## HfSe3 (space group Cmcm)
r²SCAN+D3(BJ) results
unit cell volume (Z = 4): 381.1 Å³

## α-quartz SiO2 (space group P3221)
MACE-MPA-0 (machine-learned potential) results
volume of the conventional unit cell: 120.4 Å³
number of atoms in the cell: 9

## GaCd2CuTe2S2 (space group C2)
HSE06 hybrid DFT results
volume of the conventional unit cell: 423.2 Å³
number of atoms in the cell: 16

## Y8Fe2InGa5 intermetallic (space group I4/mmm)
PET-OMat-S (machine-learned potential) results
conventional cell volume: 721.3 Å³
number of formula units Z: 2
volume per atom: 22.54 Å³

## wurtzite AlAs
MACE-MPA-0 (machine-learned potential) results
unit cell volume (4 atoms): 94.04 Å³

## wolframite NbInO4
vdW-DF2 results
unit-cell volume (12 atoms): 156.5 Å³

## calcium nickel hydride (CaNiH3) (space group Pm-3m)
r2SCAN meta-GGA results
unit-cell volume: 42.75 Å³
number of atoms in the cell: 5

## SrCu3As2 (space group C2/m)
r2SCAN meta-GGA results
cell volume: 429.1 Å³
number of atoms in the cell: 24

## GaBNP (space group P3m1)
r²SCAN+rVV10 results
unit-cell volume: 52.74 Å³
number of formula units Z: 1

## NiHfF6 (space group Fm-3m)
HSE06 hybrid DFT results
volume of the unit cell: 513.6 Å³
number of formula units Z: 4

## KTeOF3 (space group Pm)
HSEsol results
unit cell volume (6 atoms): 109.4 Å³

## indium selenide (In2Se3) (space group Cm)
r²SCAN+rVV10 results
unit cell volume (Z = 10): 1374 Å³

## BaCaVO4 (space group I4mm)
DFT-LDA results
unit cell volume: 181.5 Å³
number of atoms in the cell: 14
volume per atom: 12.96 Å³

## Fe3Co3Pd2 intermetallic (space group P4mm)
GGA-PBEsol results
cell volume V: 95.36 Å³
number of atoms in the cell: 8

## TiTa4Mo (space group P-1)
GGA-PBEsol results
volume of the unit cell (Z = 1): 102.1 Å³

## MnK4OF4 (space group P21/m)
r2SCAN meta-GGA results
volume of the unit cell (Z = 2): 350.4 Å³

## ordered Y3In0.5Ga0.5N4 (space group C2/m)
MACE-MPA-0 (machine-learned potential) results
unit-cell volume (32 atoms): 445.8 Å³
volume per atom: 13.93 Å³

## Sn3Te5Se (space group R3)
rVV10 results
unit cell volume (hexagonal axes): 857.1 Å³
number of atoms in the cell: 27

## hafnium titanium vanadium telluride (Hf2TiVTe2) (space group P4mm)
r²SCAN+D4 results
unit cell volume: 137.4 Å³
number of formula units Z: 1
volume per atom: 22.90 Å³

## K2PdS (space group Cmcm)
r2SCAN meta-GGA results
unit cell volume (Z = 4): 395.8 Å³

## tantalum zirconium carbide (TaZrC2) (space group R3m)
SevenNet-0 (machine-learned potential) results
unit-cell volume (hexagonal axes, 12 atoms): 148.3 Å³
volume per atom: 12.36 Å³

## CuRbTeS3 (space group P213)
r²SCAN+rVV10 results
cell volume V: 718.3 Å³
number of formula units Z: 4

## rock-salt PbSe
PET-OMat (a learned potential that was trained on PBE), at its own relaxed structure and not DFT's results
volume of the unit cell: 240.2 Å³
number of atoms in the cell: 8
volume per atom: 30.03 Å³

## rhombohedral Se (space group R-3)
rVV10 results
unit cell volume (hexagonal axes, 18 atoms): 497.6 Å³

## Hf2NbC2N (space group P3m1)
GGA-PBE results
volume of the conventional unit cell (6 atoms): 71.34 Å³

## Ca3TeS2 (space group P-3m1)
r²SCAN+rVV10 results
unit cell volume (Z = 1): 153.8 Å³

## K2Ba10Si4O20 (space group P4/m)
r2SCAN meta-GGA results
cell volume (36 atoms): 608.0 Å³

## half-Heusler SnPdHf
PET-OMAD-S (machine-learned potential) results
cell volume V (12 atoms): 247.8 Å³

## Ta7Cr (space group R-3m)
r2SCAN meta-GGA results
cell volume (hexagonal axes): 414.5 Å³
number of formula units Z: 3

## barium cobalt platinum arsenide (BaCoPtAs2) (space group I-4m2)
GGA-PBEsol results
remark: not the ground state
volume of the unit cell: 205.5 Å³
number of formula units Z: 2

## cubic SnO2 (space group Pa-3)
HISS results
cell volume: 128.8 Å³
number of formula units Z: 4

## Cd2GeO4 (space group C2/m)
GGA-PBEsol results
unit cell volume (Z = 2): 164.3 Å³